DFT results

| Crystal | System | Method | Seebeck coefficient at 900 K (doping 1e+18 per cm³) [μV/K] | Seebeck coefficient at 900 K (doping 1e+19 per cm³) [μV/K] | Seebeck coefficient at 900 K (doping 1e+20 per cm³) [μV/K] | Seebeck coefficient at 900 K (doping 1e+21 per cm³) [μV/K] |
|---|---|---|---|---|---|---|
| monoclinic SrC2 | holes | r2SCAN with spin–orbit coupling | 876 | 677 | 479 | 282 |
| weberite-type La3TaO7 | holes | HSE06 with spin–orbit coupling | 761 | 563 | 365 | 172 |